r²SCAN gives In₅GaAl₂N₂P₆ (Cm, monoclinic) a cell volume of 672.4 Å³, a number of formula units Z of 2 and a volume per atom of 21.01 Å³. MACE-MPA-0 (machine-learned potential) gives Na2CdGeSe4 (I-42m) a volume of the unit cell of 405.0 Å³ and a number of formula units Z of 2. r²SCAN gives Zr₂Mn₄P₃ (P6̄2m, hexagonal) a cell volume of 501.1 Å³ and a number of formula units Z of 4. PBEsol gives RbBaAs (P6̄2m, hexagonal) a volume of the unit cell of 324.7 Å³ and a number of formula units Z of 3. PBE+U gives NaLa4VO8 (Cmmm) a unit-cell volume of 403.2 Å³ and a number of atoms in the cell of 28. r²SCAN gives Sc₃CoIr₂Sn₃ (P6̄2m, hexagonal) a unit-cell volume of 162.5 Å³, a number of atoms in the cell of 9 and a volume per atom of 18.05 Å³. r²SCAN+rVV10 gives Ba₃Gd₂Th₅As₁₀ (R3̄m, rhombohedral) a unit cell volume (hexagonal axes, 60 atoms) of 1754 Å³. r²SCAN gives Sn₂GeSi₅ (Pm, monoclinic) a volume of the unit cell of 190.8 Å³ and a number of formula units Z of 1. r²SCAN predicts that PtGeSe (Pca2₁, orthorhombic) has a unit cell volume of 222.9 Å³ and a number of formula units Z of 4. r²SCAN+rVV10 predicts that Cs₂SnPbSb₂ (Pm, monoclinic) has a volume of the conventional unit cell of 249.6 Å³, a number of atoms in the cell of 6 and a volume per atom of 41.60 Å³. r²SCAN predicts that In₄Sb₃N (P4̄3m, cubic) has a conventional cell volume (8 atoms) of 233.9 Å³ and a volume per atom of 29.23 Å³. r²SCAN gives TiO2-II (Pbcn) a unit-cell volume of 123.2 Å³, a number of atoms in the cell of 12 and a volume per atom of 10.27 Å³. r²SCAN+rVV10 gives erbium chloride (ErCl₃) (C2/m, monoclinic) a cell volume of 464.2 Å³, a number of formula units Z of 4 and a volume per atom of 29.01 Å³. PBE+D3(BJ) predicts that ε-gallium telluride has a cell volume V (8 atoms) of 238.4 Å³. PET-OMat-S (machine-learned potential) predicts that Zn₃Al (P6₃/mmc, hexagonal) has a volume of the unit cell (8 atoms) of 125.4 Å³ and a volume per atom of 15.67 Å³. PBE+U gives PZT 50/50 (Pb₂ZrTiO₆) (Amm2, orthorhombic) a unit cell volume of 279.9 Å³ and a number of atoms in the cell of 20. LDA predicts that Al₅In₃Ga₂As₁₀ (Pm, monoclinic) has a unit cell volume of 474.1 Å³ and a number of formula units Z of 1. r²SCAN+D3(BJ) gives In₄Se₃S (P3m1, trigonal) a unit-cell volume of 460.7 Å³, a number of atoms in the cell of 16 and a volume per atom of 28.80 Å³. MACE-MPA-0 (machine-learned potential) gives TaMo (Cmmm, orthorhombic) a cell volume of 67.24 Å³ and a number of formula units Z of 2. PET-OMat-S (machine-learned potential) gives Co2NiGa (F-43m) a cell volume of 184.8 Å³, a number of atoms in the cell of 16 and a volume per atom of 11.55 Å³. rVV10 gives Tl₃Ga₃S₃Te₂Se (P31m, trigonal) a unit cell volume (12 atoms) of 348.0 Å³. r²SCAN gives InGa₆P₇ (I4̄m2, tetragonal) a unit-cell volume of 586.7 Å³ and a number of atoms in the cell of 28. HSE06 predicts that Er₂TeO₆ (P4₂/mnm, tetragonal) has a unit-cell volume (Z = 2) of 238.1 Å³. r²SCAN predicts that W₂ReSi₂ (I4/mmm, tetragonal) has a unit cell volume (10 atoms) of 141.0 Å³.